- RhSn$_2$ (space group I4/mcm): HSE06 unit cell volume (12 atoms) 232.9 Å³
- TiSnSi$_2$O$_8$ (space group P-4m2): GGA-PBEsol unit cell volume (12 atoms) 259.3 Å³, volume per atom 21.61 Å³
- NiZrI$_6$ (space group R3): r2SCAN+rVV10 unit cell volume (hexagonal axes, 24 atoms) 863.8 Å³
- SrInAlGe$_2$ (space group P3m1): GGA-PBEsol unit cell volume 122.1 Å³, number of atoms in the cell 5
- HfTaNbRu$_3$ (space group P4mm): MACE-MPA-0 (machine-learned potential) unit cell volume 98.60 Å³, number of atoms in the cell 6
- double perovskite NaLa$_2$TaO$_6$: MACE-MPA-0+D3(BJ) (machine-learned potential) unit cell volume (Z = 2) 278.0 Å³, volume per atom 13.90 Å³
- VPt$_8$ (space group I4/mmm): HISS unit cell volume (18 atoms) 263.6 Å³
- Mg2Cd (space group I41/amd): r²SCAN unit cell volume 512.4 Å³, number of atoms in the cell 24
- Fe7Pd (space group Pmmm): r²SCAN unit cell volume 98.46 Å³, number of atoms in the cell 8
- Ba$_2$SrGaO (space group P4/mmm): r2SCAN+rVV10 unit cell volume 149.4 Å³, number of formula units Z 1
- KBaHgSb (space group F-43m): GGA-PBEsol unit cell volume 546.3 Å³, number of formula units Z 4, volume per atom 34.14 Å³
- Ca2SBr2 (space group P-3m1): r2SCAN+rVV10 unit cell volume (5 atoms) 140.6 Å³, volume per atom 28.11 Å³
- Cs5AuS2Se (space group P4/mmm): GGA-PBEsol unit cell volume (Z = 1) 451.3 Å³
- CuMnInSe$_3$ (space group Cm): r2SCAN+rVV10 unit cell volume (Z = 2) 292.6 Å³
- chernovite (YAsO$_4$): r2SCAN+D3 unit cell volume (24 atoms) 312.0 Å³
- Cr$_4$NiB$_4$H (space group Imm2): r²SCAN unit cell volume 161.6 Å³, number of formula units Z 2
- Ti$_8$SnGeN$_4$O$_2$ (space group Imm2): r²SCAN unit cell volume (32 atoms) 372.7 Å³
- LaAlSn (space group P-6m2): GGA-PBEsol unit cell volume 77.16 Å³, number of formula units Z 1, volume per atom 25.72 Å³
- Bi$_2$CoNiO$_6$ (space group P4mm): GGA-PBEsol unit cell volume 113.6 Å³, number of formula units Z 1
- Mg2Pt3Ge (space group P63/mmc): r²SCAN unit cell volume (12 atoms) 198.4 Å³, volume per atom 16.53 Å³
- CaPdAuZn (space group R3m): vdW-DF unit cell volume (hexagonal axes, Z = 3) 263.1 Å³
- VSb$_2$ (space group I4/mcm): GGA-PBEsol unit cell volume 233.9 Å³, number of atoms in the cell 12, volume per atom 19.49 Å³
- LaP$_5$ (space group P2$_1$/m): GGA-PBE (remark: doubtful: this method may have relaxed the cell to another structure than the given one) unit cell volume 252.3 Å³, number of atoms in the cell 12
- CaZnOSe (space group P6$_3$mc): r²SCAN unit cell volume 149.6 Å³, number of formula units Z 2
- Ge$_5$Si$_9$ (space group R3m): GGA-PBEsol unit cell volume (hexagonal axes) 876.7 Å³, number of formula units Z 3
- K$_2$LiMoO$_3$F$_3$ (space group R3): HSE06 unit cell volume (hexagonal axes, 30 atoms) 462.7 Å³, volume per atom 15.42 Å³
- glaserite-type K$_3$NaCr$_2$O$_8$: CHGNet 0.3.0 (machine-learned potential) unit cell volume (14 atoms) 238.7 Å³, volume per atom 17.05 Å³
- Ca$_3$ZnO (space group Pm-3m): HSE06 unit cell volume 113.4 Å³, number of formula units Z 1, volume per atom 22.68 Å³
- YInN$_2$ (space group P3m1): GGA-PBEsol unit cell volume 65.87 Å³, number of atoms in the cell 4
- Ca$_3$Ga$_2$O$_6$ (space group I4/mmm): r²SCAN unit cell volume 268.8 Å³, number of atoms in the cell 22, volume per atom 12.22 Å³
- LuScMn$_2$O$_6$ (space group P-3m1): PET-OMat-S (machine-learned potential) unit cell volume 119.2 Å³, number of formula units Z 1, volume per atom 11.92 Å³
- InNi$_7$O$_{12}$ (space group Im-3): N12 (remark: doubtful) unit cell volume 353.9 Å³, number of formula units Z 2